According to PET-MAD-S 1.6 (machine-learned potential), MoMg2N2I [P-6m2, No. 187] (remark: doubtful: it relaxed to a cell whose proportions differ from the given one's by over 8%) has a unit cell volume (6 atoms) of 90.20 Å³ and a volume per atom of 15.03 Å³.
At the r2SCAN level, Bi8Pb4TlNi4 [P2_1, No. 4] shows a unit cell volume of 985.0 Å³ and a number of formula units Z of 2.
According to r2SCAN+U, Rh2Ni17O20 [P-1, No. 2] has a unit cell volume (39 atoms) of 368.5 Å³.
According to PBE, chalcopyrite AGS [I-42d, No. 122] has a cell volume (16 atoms) of 354.7 Å³.
At the SevenNet-l3i5 (machine-learned potential) level, PbCdBaSrTe4 [P-1, No. 2] shows a cell volume of 592.5 Å³, a number of atoms in the cell of 16 and a volume per atom of 37.03 Å³.
At the r2SCAN level, ScYTeS [R3m, No. 160] shows a volume of the conventional unit cell (hexagonal axes, Z = 3) of 277.2 Å³.
At the rVV10 level, C6H14N2 [P2_1/c, No. 14] shows a unit cell volume (Z = 2) of 329.7 Å³.
At the r2SCAN level, cobalt monoxide [Cmc2_1, No. 36] (remark: doubtful: it relaxed to a cell whose proportions differ from the given one's by over 8%) shows a cell volume (Z = 4) of 92.31 Å³.
At the r2SCAN level, TiCo6Al [P4/mmm] shows a unit cell volume (Z = 1) of 92.08 Å³.
According to PET-OMat-S (machine-learned potential), ErCoAg [Imma] has a cell volume V (12 atoms) of 215.3 Å³ and a volume per atom of 17.94 Å³.
At the PBEsol level, Li2CuBi [Fm-3m] shows a unit cell volume (16 atoms) of 262.7 Å³.
According to PBE0, Sr2HfO4 [P42/ncm] has a unit-cell volume of 426.2 Å³ and a number of formula units Z of 4.